Simulation summary

Within r²SCAN, NbTi3Si4 (space group Pmmm) is found to have a unit cell volume of 118.0 Å³ and a number of formula units Z of 1.